First-principles data

| Crystal | Space group | Case | Functional | Remark | Result |
|---|---|---|---|---|---|
| hexagonal ScNi$_3$Ga$_2$ | P6$_3$/mmc | -3% uniaxial strain along [0001] | DFT-PBEsol | - | density of states N(E) averaged over approximately E$_F$ ± 0.4 eV 0.502 states/eV per atom; strain energy 6.278 meV atom⁻¹; σ (uniaxial, tension positive) -5.324 GPa |
| tetragonal GaSnMoO$_6$ | P4$_2$nm | - | r2SCAN+U and HSE06 | - | 11 component of the elastic stiffness tensor in Voigt notation 295 GPa; 12 component of the elastic stiffness tensor in Voigt notation 189 GPa; 13 component of the elastic stiffness tensor in Voigt notation 165 GPa; 33 component of the elastic stiffness tensor in Voigt notation 440 GPa; 44 component of the elastic stiffness tensor in Voigt notation 116 GPa; 66 component of the elastic stiffness tensor in Voigt notation 202 GPa |
| Cu2GeSTe2 | Imm2 | +3% uniaxial strain along [001] | DFT (r2SCAN) | - | frequency of the lowest Γ-point optical mode (negative values denote imaginary frequencies) 54.52 cm-1 |
| Cs2BaSrCl6 | P4/m | - | DFT-PBEsol | - | volume per atom 36.4 Å³/atom |
| Na2AgPbCl8 | P-1 | - | r2SCAN+rVV10 | - | electron effective mass along a direction 2° from [1−10] 14 m_0; electron effective mass in a direction tilted 18 degrees from the perpendicular to the ab plane 35 m_0 |
| tetragonal PdPt$_4$Sb$_2$ | P4/mmm | - | DFT (r2SCAN) | - | bare intraband plasma frequency ħω_p 5.06 eV; minimum principal-axis bare plasma energy ħω_p,min 4.76 eV; ħω of the lowest plasmon 14.69 eV; solar energy absorption of an opaque layer 39 %; VLT (10 nm film) 17 %; hyperbolic window width 0.00 eV |
| tetragonal Ir$_2$ZnGe | P4/mmm | - | DFT (r2SCAN) | - | free-carrier plasma frequency 4.78 eV; root-mean-square Fermi velocity 6.00 ×10⁵ m/s; ρ$_{0λ}$ product 16.2 ×10⁻¹⁶ Ω m²; lowest plasma frequency ω$_p$ 4.50 eV; plasma frequency along the direction where it is highest 5.29 eV; resistivity–mean free path product along the best axis 12.6 ×10⁻¹⁶ Ω m² |
| orthorhombic MnFeCoGa | Pmmm | - | DFT (r2SCAN) | - | 400–700 nm absorption cross section per volume of a sphere in water in the small-particle limit 15 μm²/μm³; 700–1350 nm absorption cross section per volume of a sphere in water in the small-particle limit 4.7 μm²/μm³ |
| monoclinic CaBiF$_5$ | P2$_1$/c | - | DFT (r2SCAN) | - | bismuth 6s occupation number per atom 1.8; normalized first moment of the occupied Bi 6s projected density of states about the VBM -6.88 eV; bismuth 6p occupation number per atom 1.0; normalized first moment of the occupied Bi 6p projected density of states about the VBM -3.49 eV; fluorine 2p occupation number per atom 5.7; normalized first moment of the occupied F 2p projected density of states about the VBM -2.18 eV |
| Cs2Y2MgCdSe6 | Amm2 | - | DFT (r2SCAN) | - | electron effective mass m* 0.62 m_0 |
| rhombohedral Pt$_2$SnSiSe$_2$ | R3 | temperature: 900, bands: hse06, carriers: holes, doping: 19 | strained cells' levels (r2SCAN, without spin-orbit coupling) | - | deformation potential E$_{def}$ of the valence band 2.2 eV |
| monoclinic Sr$_2$Co(PO$_4$)$_2$ | P2$_1$/c | (100) facet, terminated by O over Sr, from the bulk band edges | hybrid DFT (HSE06) | - | surface IP 6.04 eV |
| monoclinic SrTeBr$_6$ | C2/m | - | r2SCAN+rVV10 | - | shortest Te–Br distance 2.69 angstrom; shortest Sr–Br distance 3.03 angstrom |
| monoclinic K3US4 | P2/c, No. 13 | - | r2SCAN+rVV10 | - | convex hull distance ΔE$_{hull}$ 0.0 meV atom⁻¹; cohesive energy per atom 4.27 eV per atom; ρ$_{calc}$ 3.57 g/cm^3; E$_{form}$ (SOC) -1.648 eV per atom |
| rhombohedral niobium disulfide | R-3m | (10-110) facet, terminated by a half-occupied layer of S over Nb | r2SCAN+rVV10 | - | surface relaxation Δz of the outer S atoms (relative to the slab center, outward positive) -0.10 angstrom |
| CsTl2BiI6 | R3 | - | r2SCAN+rVV10 | - | convex hull distance ΔE$_{hull}$ 74 meV atom⁻¹; cohesive energy per atom 2.48 eV per atom; ρ$_{calc}$ 5.14 g/cm^3; E$_{form}$ (SOC) -0.737 eV per atom |
| SiZrON glass (36 at.% Si, 4 at.% Zr, 19.8 at.% O and 40.2 at.% N) | - | - | DFT (r2SCAN) | a learned potential made the glass | low-frequency dielectric constant 8.445 |
| tetragonal Sc$_3$InN$_4$ | P4/mmm | - | r2SCAN+SOC | - | computed E$_g$^dir 0.720 eV |
| YWN3 | C2/c | - | DFT (r2SCAN) | - | bulk modulus (K) 58 GPa |
| Sr3Zn3Al | C2/m | - | DFT (r2SCAN) | - | μ$_{0M}$ 0.017 T; spin polarization at the Fermi level -2 % |
| tetragonal Cs$_{10}$Te$_4$S | I4/m | - | r2SCAN+rVV10 | - | convex hull distance ΔE$_{hull}$ 27 meV atom⁻¹; cohesive energy per atom 2.63 eV per atom; ρ$_{calc}$ 3.78 g/cm^3; E$_{form}$ (SOC) -1.233 eV per atom |
| Si–Te glass (16 at.% Si and 84 at.% Te) | - | - | r2SCAN with HSE06's shift | a learned potential made the glass | optical constant n at 1550 nm 4.137 |
| monoclinic titanium trisulfide | P2$_1$/m | - | HSE06 + spin-orbit coupling | - | undoped electrical conductivity over relaxation time along the best-conducting direction at 600 K 0.00031 ×10¹⁸ per Ω m s; undoped electrical conductivity over relaxation time along the best-conducting direction at 900 K 0.020 ×10¹⁸ per Ω m s; undoped conductivity-to-relaxation-time ratio in the second most conductive principal direction at 600 K 0.00027 ×10¹⁸ per Ω m s; undoped conductivity-to-relaxation-time ratio in the second most conductive principal direction at 900 K 0.014 ×10¹⁸ per Ω m s; electrical conductivity divided by relaxation time (undoped, third-best conducting axis, 600 K) 2.2e-05 ×10¹⁸ per Ω m s; electrical conductivity divided by relaxation time (undoped, third-best conducting axis, 900 K) 0.0011 ×10¹⁸ per Ω m s |
| NaCrCl4 | C2/c | - | hybrid DFT (HSE06) | - | magnitude of the largest Cr magnetic moment within atomic spheres 2.74 μB |